Calculated properties

PBEsol run on SiGe (P-6m2), +2.4% biaxial strain in the (0001) plane finished: elastic-constant Debye temperature TD = 437.4 K
PBEsol run on tetragonal Ru₂CuAl (I4̄m2, no. 119) finished: elastic-constant Debye temperature TD = 391.8 K
PBEsol run on tetragonal RuIrCuAl (P4mm, no. 99) finished: elastic-constant Debye temperature TD = 405.3 K
PBEsol run on beta-HGaO₂ finished: elastic-constant Debye temperature TD = 720.5 K
PBEsol run on In2AlP3 (I-4m2) finished: elastic-constant Debye temperature TD = 342.9 K
PBEsol run on hexagonal NbTiN₂ (P6̄m2, no. 187) finished: elastic-constant Debye temperature TD = 759.8 K
PBEsol run on trigonal GaBPSb (P3m1, no. 156), -1.5% uniaxial deformation along [0001] finished: elastic-constant Debye temperature TD = 442.6 K
r²SCAN run on cubic lutetium dihydride (Fm3̄m, no. 225), in the unit cell of LaH₂ finished: elastic-constant Debye temperature TD = 250.7 K